formula & symmetry & case & method & result \\
\hline
ZrHf$_{3}$O$_{8}$ & P$\bar{1}$ & Dy replacing Zr & r2SCAN with HSE06 band edges & ZPL (e⁻ capture at q = 0) 4.75 eV; E$_{rel}$ (e⁻ capture at q = 0) 1.05 eV; average phonon energy for electron capture in charge state 0 50 meV; lower-bound estimate of the Huang–Rhys parameter S for electron trapping in charge state 0 21.1; configuration-coordinate crossing-point barrier for electron capture by the 0 charge state 3.25 eV; vertical emission energy for radiative electron capture by the 0 state 3.70 eV \\
rutile GeO$_{2}$ & - & Al–Al complex (Al$_{\mathrm{Ge}}$–Al$_{\mathrm{Ge}}$) & HSE06 & E(-1/0) - E$_{VBM}$ 0.25 eV; E$_{CBM}$ - E(-1/0) 3.49 eV; E(-2/-1) - E$_{VBM}$ 0.86 eV; E$_{CBM}$ - E(-2/-1) 2.88 eV \\
ZnAuTa$_{2}$ & Cmm2 & - & r²SCAN & ⟨q$_{Bader}$⟩(Ta) 0.38 e; ⟨q$_{Bader}$⟩(Au) -0.73 e; ⟨q$_{Bader}$⟩(Zn) -0.04 e \\
Ni$_{2}$MgCa$_{6}$ & Immm & - & r²SCAN & Ni–Ni nearest-neighbor distance 2.30 Å; NN Ca–Ni separation 2.94 Å; NN Ca–Mg separation 3.26 Å \\